Calculated properties

Q: What does HSE06 with spin–orbit coupling give for holes in baylissite (K2Mg(CO3)2·4H2O) (remark: The holes are so heavy that they may hop rather than move in bands, which the calculation assumes)?
A: The highest power factor over relaxation time (300 K) is 3.9 ×10¹⁰ W/(m K² s), the highest power factor over relaxation time (600 K) is 2.9 ×10¹⁰ W/(m K² s) and the highest power factor over relaxation time (900 K) is 2.1 ×10¹⁰ W/(m K² s).

Q: What does HSE06 with spin–orbit coupling give for electron transport in BaLa2PdO5 (P4/mbm)?
A: The highest power factor over relaxation time (300 K) is 23 ×10¹⁰ W/(m K² s), the highest power factor over relaxation time (600 K) is 22 ×10¹⁰ W/(m K² s) and the highest power factor over relaxation time (900 K) is 19 ×10¹⁰ W/(m K² s).

Task: estimate the r²SCAN with spin–orbit coupling result for electrons in In2Te2Se (Cc).
Answer: highest power factor over relaxation time (with a coefficient of at least 100 microvolt per K, 300 K) 1.5 ×10¹⁰ W/(m K² s) and highest power factor over relaxation time (with a coefficient of at least 100 microvolt per K, 600 K) 34 ×10¹⁰ W/(m K² s)

Q: What does HSE06 with spin–orbit coupling give for electron transport in Sr2LaNbO6 (P21/c)?
A: The highest power factor over relaxation time (with a coefficient of at least 100 microvolt per K, 300 K) is 15 ×10¹⁰ W/(m K² s).

Task: estimate the r²SCAN with spin–orbit coupling result for holes in SrLa2Ta2N6 (I4/mmm) (remark: The undoped crystal's own electrons and holes change the coefficient by 10 μV/K or more up to 10¹⁹ per cm³ at 600 K and up to 10²⁰ at 900 K, and the second set's often at heavier doping and lower temperature too. Those values, of which some even have their sign reversed, hang on the gap, and on giving electrons and holes the same relaxation time. r2SCAN usually makes a gap too narrow. HSE06 gives these bands a gap of 0.84 eV).
Answer: highest power factor over relaxation time (300 K) 6.2 ×10¹⁰ W/(m K² s), highest power factor over relaxation time (600 K) 18 ×10¹⁰ W/(m K² s) and highest power factor over relaxation time (900 K) 28 ×10¹⁰ W/(m K² s)

Task: estimate the r²SCAN with spin–orbit coupling result for electron transport in Mg2OSe (Pmmn).
Answer: highest power factor over relaxation time (with a coefficient of at least 100 microvolt per K, 300 K) 3.5 ×10¹⁰ W/(m K² s), highest power factor over relaxation time (with a coefficient of at least 100 microvolt per K, 600 K) 22 ×10¹⁰ W/(m K² s) and highest power factor over relaxation time (with a coefficient of at least 100 microvolt per K, 900 K) 51 ×10¹⁰ W/(m K² s)

Q: What does r²SCAN with spin–orbit coupling give for holes in barium indium niobate (Fm-3m)?
A: The highest power factor over relaxation time (300 K) is 35 ×10¹⁰ W/(m K² s), the highest power factor over relaxation time (600 K) is 61 ×10¹⁰ W/(m K² s) and the highest power factor over relaxation time (900 K) is 74 ×10¹⁰ W/(m K² s).

Task: estimate the r²SCAN with spin–orbit coupling result for holes in SrB2O4 (P21/c) (remark: The holes are so heavy that they may hop rather than move in bands, which the calculation assumes).
Answer: highest power factor over relaxation time (300 K) 11 ×10¹⁰ W/(m K² s), highest power factor over relaxation time (600 K) 12 ×10¹⁰ W/(m K² s) and highest power factor over relaxation time (900 K) 12 ×10¹⁰ W/(m K² s)

Q: What does r²SCAN with spin–orbit coupling give for holes in wurtzite beryllium selenide (P63mc)?
A: The highest power factor over relaxation time (with a coefficient of at least 100 microvolt per K, 300 K) is 4.8 ×10¹⁰ W/(m K² s).

Q: What does HSE06 with spin–orbit coupling give for electron transport in CaSn5Se6 (C2/m)?
A: The highest power factor over relaxation time (with a coefficient of at least 100 microvolt per K, 300 K) is 7.6 ×10¹⁰ W/(m K² s).

Task: estimate the HSE06 with spin–orbit coupling result for electrons in K3(B12H12)Br (R-3m).
Answer: highest power factor over relaxation time (300 K) 2.8 ×10¹⁰ W/(m K² s), highest power factor over relaxation time (600 K) 7.5 ×10¹⁰ W/(m K² s) and highest power factor over relaxation time (900 K) 14 ×10¹⁰ W/(m K² s)

Q: What does r²SCAN with spin–orbit coupling give for holes in KYGeS4 (P21)?
A: The highest power factor over relaxation time (300 K) is 10 ×10¹⁰ W/(m K² s), the highest power factor over relaxation time (600 K) is 18 ×10¹⁰ W/(m K² s) and the highest power factor over relaxation time (900 K) is 25 ×10¹⁰ W/(m K² s).

Q: What does r²SCAN with spin–orbit coupling give for holes in CsNaSe (P4/nmm)?
A: The highest power factor over relaxation time (300 K) is 3.7 ×10¹⁰ W/(m K² s), the highest power factor over relaxation time (600 K) is 11 ×10¹⁰ W/(m K² s) and the highest power factor over relaxation time (900 K) is 18 ×10¹⁰ W/(m K² s).

Q: What does HSE06 with spin–orbit coupling give for holes in Sr2Al2O5 (Ima2)?
A: The highest power factor over relaxation time (300 K) is 7.9 ×10¹⁰ W/(m K² s), the highest power factor over relaxation time (600 K) is 15 ×10¹⁰ W/(m K² s) and the highest power factor over relaxation time (900 K) is 24 ×10¹⁰ W/(m K² s).

Task: estimate the HSE06 with spin–orbit coupling result for holes in AgAsS (Pnma).
Answer: highest power factor over relaxation time (with a coefficient of at least 100 microvolt per K, 300 K) 3.5 ×10¹⁰ W/(m K² s)

Q: What does HSE06 with spin–orbit coupling give for holes in AgBO2 (C2/c)?
A: The highest power factor over relaxation time (300 K) is 11 ×10¹⁰ W/(m K² s), the highest power factor over relaxation time (600 K) is 29 ×10¹⁰ W/(m K² s) and the highest power factor over relaxation time (900 K) is 41 ×10¹⁰ W/(m K² s).

Task: estimate the HSE06 with spin–orbit coupling result for electron transport in La2OSeF2 (R-3m).
Answer: highest power factor over relaxation time (300 K) 7.3 ×10¹⁰ W/(m K² s), highest power factor over relaxation time (600 K) 14 ×10¹⁰ W/(m K² s) and highest power factor over relaxation time (900 K) 18 ×10¹⁰ W/(m K² s)

Q: What does HSE06 with spin–orbit coupling give for holes in HfZrGe2O8 (I-4m2)?
A: The highest power factor over relaxation time (300 K) is 30 ×10¹⁰ W/(m K² s), the highest power factor over relaxation time (600 K) is 54 ×10¹⁰ W/(m K² s) and the highest power factor over relaxation time (900 K) is 65 ×10¹⁰ W/(m K² s).

Task: estimate the r²SCAN with spin–orbit coupling result for holes in Na2SnGe2O6(OH)2 (P-1) (remark: The holes are so heavy that they may hop rather than move in bands, which the calculation assumes).
Answer: highest power factor over relaxation time (300 K) 4.0 ×10¹⁰ W/(m K² s), highest power factor over relaxation time (600 K) 3.7 ×10¹⁰ W/(m K² s) and highest power factor over relaxation time (900 K) 4.8 ×10¹⁰ W/(m K² s)

Q: What does HSE06 with spin–orbit coupling give for holes in Cs4Mg3H10 (Cmce)?
A: The highest power factor over relaxation time (300 K) is 14 ×10¹⁰ W/(m K² s), the highest power factor over relaxation time (600 K) is 22 ×10¹⁰ W/(m K² s) and the highest power factor over relaxation time (900 K) is 26 ×10¹⁰ W/(m K² s).

Q: What does HSE06 with spin–orbit coupling give for electrons in PdGeS3 (C2/m)?
A: The highest power factor over relaxation time (with a coefficient of at least 100 microvolt per K, 600 K) is 29 ×10¹⁰ W/(m K² s).

Task: estimate the HSE06 with spin–orbit coupling result for holes in MgHgSeS (R3m).
Answer: highest power factor over relaxation time (300 K) 5.3 ×10¹⁰ W/(m K² s), highest power factor over relaxation time (600 K) 17 ×10¹⁰ W/(m K² s) and highest power factor over relaxation time (900 K) 32 ×10¹⁰ W/(m K² s)

Task: estimate the r²SCAN with spin–orbit coupling result for holes in BiNb3O9 (P21/m).
Answer: highest power factor over relaxation time (300 K) 12 ×10¹⁰ W/(m K² s), highest power factor over relaxation time (600 K) 20 ×10¹⁰ W/(m K² s) and highest power factor over relaxation time (900 K) 23 ×10¹⁰ W/(m K² s)

Task: estimate the r²SCAN with spin–orbit coupling result for electrons in Zn5In2S8 (I-4m2).
Answer: highest power factor over relaxation time (300 K) 1.8 ×10¹⁰ W/(m K² s), highest power factor over relaxation time (600 K) 4.9 ×10¹⁰ W/(m K² s) and highest power factor over relaxation time (900 K) 10 ×10¹⁰ W/(m K² s)

Q: What does HSE06 with spin–orbit coupling give for holes in BaGaAlSe4 (P4/nbm)?
A: The highest power factor over relaxation time (300 K) is 8.7 ×10¹⁰ W/(m K² s), the highest power factor over relaxation time (600 K) is 21 ×10¹⁰ W/(m K² s) and the highest power factor over relaxation time (900 K) is 28 ×10¹⁰ W/(m K² s).

Task: estimate the r²SCAN with spin–orbit coupling result for electrons in MgBeSi2As4 (I-4).
Answer: highest power factor over relaxation time (with a coefficient of at least 100 microvolt per K, 300 K) 10 ×10¹⁰ W/(m K² s) and highest power factor over relaxation time (with a coefficient of at least 100 microvolt per K, 600 K) 40 ×10¹⁰ W/(m K² s)

Task: estimate the HSE06 with spin–orbit coupling result for holes in half-Heusler HfIrBi (F-43m).
Answer: highest power factor over relaxation time (with a coefficient of at least 100 microvolt per K, 600 K) 17 ×10¹⁰ W/(m K² s)

Task: estimate the r²SCAN with spin–orbit coupling result for holes in 4H-zinc selenide (P63mc).
Answer: highest power factor over relaxation time (300 K) 6.0 ×10¹⁰ W/(m K² s) and highest power factor over relaxation time (600 K) 14 ×10¹⁰ W/(m K² s)

Q: What does HSE06 with spin–orbit coupling give for holes in ZnZrNb2O8 (P2)?
A: The highest power factor over relaxation time (300 K) is 14 ×10¹⁰ W/(m K² s), the highest power factor over relaxation time (600 K) is 23 ×10¹⁰ W/(m K² s) and the highest power factor over relaxation time (900 K) is 25 ×10¹⁰ W/(m K² s).

Q: What does r²SCAN with spin–orbit coupling give for electron transport in SrAg2GeSe4 (I222) (remark: The undoped crystal's own electrons and holes change the coefficient by 10 μV/K or more up to 10¹⁹ per cm³ at 600 K and up to 10¹⁹ at 900 K, and the second set's often at heavier doping and lower temperature too. Those values hang on the gap, and on giving electrons and holes the same relaxation time. r2SCAN usually makes a gap too narrow. HSE06 gives these bands a gap of 0.73 eV)?
A: The highest power factor over relaxation time (300 K) is 10 ×10¹⁰ W/(m K² s), the highest power factor over relaxation time (600 K) is 23 ×10¹⁰ W/(m K² s) and the highest power factor over relaxation time (900 K) is 34 ×10¹⁰ W/(m K² s).

Task: estimate the HSE06 with spin–orbit coupling result for holes in Ba5As2OS (Cmc21).
Answer: highest power factor over relaxation time (300 K) 3.9 ×10¹⁰ W/(m K² s), highest power factor over relaxation time (600 K) 8.5 ×10¹⁰ W/(m K² s) and highest power factor over relaxation time (900 K) 12 ×10¹⁰ W/(m K² s)

Task: estimate the HSE06 with spin–orbit coupling result for holes in Cu3VSeS3 (R3m).
Answer: highest power factor over relaxation time (with a coefficient of at least 100 microvolt per K, 300 K) 13 ×10¹⁰ W/(m K² s)